Calculated properties

Within GW (G₀W₀@PBE), PtHfSi in F-43m (+0.75% biaxial strain in the (111) plane) is found to have a calculated lowest direct band-gap energy E_dir of 2.543 eV.

Within DD-r2SCANH with spin-orbit coupling, MgHg2ZnS4 in P-4m2 is found to have a calculated band gap Eg of 2.11 eV.

Within a learned potential, quasi-harmonic to first order, on a structure that the potential relaxed and DFT didn't, Zr2MnLi2I12 in P-31m is found to have a direction-averaged linear CTE at 300 K (MLIP) of 33.5 10⁻⁶/K, a mean Grüneisen constant at 300 K using a machine-learned force field of 1.44, a constant-volume temperature derivative of pressure at 300 K from a machine-learned force field of 1.65 MPa/K, an axial thermal expansivity along a at T = 300 K using a machine-learned force field of 36.4 10⁻⁶/K, an αb (300 K, MLIP) of 36.4 10⁻⁶/K and a MLIP-predicted c-axis CTE at 300 K of 27.7 10⁻⁶/K.

Li2SrMgF6 in P1 was studied in hybrid DFT (HSE06), where its magnetization M equals 0.00 μB/atom.

Within DFT (r2SCAN), MgPd2Hg in P4/mmm is found to have a V/N of 16.6 Å³/atom.

ZrScTlS6 in C2/m was studied in r2SCAN+rVV10, where its V/N equals 22.0 Å³/atom.

Within AMSET in r2SCAN with spin-orbit coupling, MgCaAsI in P-3m1 (temperature: 300, carriers: holes, doping: 19) is found to have an AMSET-calculated hole mobility μh at 300 K of 19 cm²/(V s) and a Seebeck coefficient calculated with AMSET at 300 K and a hole concentration of 10¹⁹ cm⁻³ of 322 μV K⁻¹.

CaN in C2/m was studied in r2SCAN+rVV10, where its largest atom-resolved magnetic moment equals 0.25 μB, its Js equals 0.00 T and its energy gain of the FM state over the most stable alternative spin configuration equals -74 meV per magnetic atom.